Computed values

Within DFT-PBE, PtZr (Pm-3m, No. 221) is found to have a cell volume V (2 atoms) of 37.74 Å³. Within AM05, CsCl-type CsI is found to have a cell volume V (2 atoms) of 96.35 Å³. Tb4Sb3 (I-43d, No. 220) was studied in r²SCAN+rVV10, where its unit-cell volume equals 768.9 Å³ and its number of formula units Z equals 4. Co2AgCu4 (C2/m) was studied in DFT-PBE, where its volume of the unit cell (Z = 2) equals 176.8 Å³. YZr4N2 (R-3m) was studied in DFT (r2SCAN), where its volume of the unit cell (hexagonal axes, Z = 3) equals 375.7 Å³. Within SevenNet-l3i5 (machine-learned potential), Mo4AlS8 (I-4m2, No. 119) is found to have a unit cell volume (Z = 2) of 473.0 Å³. Ba3Nb2O2(PO4)4 (P-1, No. 2) was studied in r²SCAN+rVV10, where its volume of the conventional unit cell equals 400.7 Å³ and its number of atoms in the cell equals 27. MnTe (P63/mmc, No. 194) was studied in vdW-DF-C09 (remark: not the ground state), where its unit cell volume equals 86.38 Å³ and its number of atoms in the cell equals 4. Within hybrid DFT (HSE06), Cd6ZnSe3Te4 (R3m, No. 160) is found to have a unit cell volume (hexagonal axes, Z = 3) of 1328 Å³ and a volume per atom of 31.62 Å³. Within DFT (r2SCAN), InGa2AlAs4 (I-4) is found to have a unit-cell volume of 385.4 Å³ and a number of atoms in the cell of 16. AgPdAuO4 (Pmc21, No. 26) was studied in DFT (r2SCAN), where its volume of the unit cell (14 atoms) equals 211.7 Å³ and its volume per atom equals 15.12 Å³. Within PBEsol+D3(BJ), SrInP (P3m1, No. 156) is found to have a unit cell volume of 78.80 Å³ and a number of atoms in the cell of 3. W4MoAl (P4/mmm, No. 123) was studied in hybrid DFT (HSE06), where its unit-cell volume equals 93.15 Å³ and its number of atoms in the cell equals 6. Sc3Zr3MnAs2 (P-62m, No. 189) was studied in DFT (r2SCAN), where its cell volume V equals 177.8 Å³, its number of atoms in the cell equals 9 and its volume per atom equals 19.75 Å³. Within DFT-PBE, CdFeCoSb2P6O24 (R3) is found to have a cell volume (hexagonal axes, 105 atoms) of 1379 Å³. InTaP2O8 (C2/m) was studied in DFT-PBEsol, where its conventional cell volume equals 376.3 Å³ and its number of formula units Z equals 2. Within hybrid DFT (HSE06), AgCuV2O4 (P-6m2, No. 187) (remark: doubtful: it relaxed to a cell whose proportions differ from the given one's by over 8%) is found to have a unit-cell volume (8 atoms) of 95.51 Å³. Within hybrid DFT (HSE06), Cd4MgSeTe4 (I-4m2) is found to have a conventional cell volume of 673.5 Å³, a number of formula units Z of 2 and a volume per atom of 33.68 Å³. Within DFT (LDA), GeSi7 (R3m) is found to have a unit-cell volume (hexagonal axes) of 481.7 Å³ and a number of formula units Z of 3. NbSnPt2S8 (P2/m, No. 10) was studied in rVV10, where its cell volume V (12 atoms) equals 249.6 Å³. Within DFT (r2SCAN), Au3Ag4 (Immm) is found to have a conventional cell volume of 243.5 Å³ and a number of formula units Z of 2. Nb5Mo3 (P4/mmm, No. 123) was studied in hybrid DFT (HSE06), where its cell volume equals 134.2 Å³, its number of atoms in the cell equals 8 and its volume per atom equals 16.78 Å³. Within DFT-PBEsol, ScAlN2 (P-4m2) is found to have a conventional cell volume of 49.12 Å³ and a number of formula units Z of 1. KAgFeCl5 (C2/c, No. 15) was studied in r²SCAN+U+rVV10, where its conventional cell volume equals 871.4 Å³ and its number of formula units Z equals 4. Within DFT (r2SCAN), MnCoZnGe (I-4m2, No. 119) is found to have a cell volume of 104.0 Å³, a number of formula units Z of 2 and a volume per atom of 13.00 Å³. Within DFT-PBE, NbCoGe (Pnma) is found to have a volume of the unit cell of 170.6 Å³, a number of formula units Z of 4 and a volume per atom of 14.22 Å³. Within DFT (r2SCAN), Ni3Ir (Pnma, No. 62) is found to have a unit cell volume of 186.9 Å³ and a number of formula units Z of 4. Heusler Cu2ZrAl was studied in DFT (r2SCAN), where its volume of the conventional unit cell equals 238.7 Å³ and its number of atoms in the cell equals 16. HfZr2TiO8 (C222, No. 21) was studied in LDA+U, where its cell volume V (24 atoms) equals 316.8 Å³. ScHf2Rh3 (P4/mmm, No. 123) was studied in DFT-PBEsol, where its cell volume V equals 100.1 Å³ and its number of formula units Z equals 1. Within DFT (r2SCAN), BaC2 (C2/c, No. 15) is found to have a unit cell volume of 280.4 Å³, a number of atoms in the cell of 12 and a volume per atom of 23.37 Å³. Within DFT (r2SCAN), VRh3 (Pm-3m, No. 221) is found to have a cell volume V (4 atoms) of 53.96 Å³.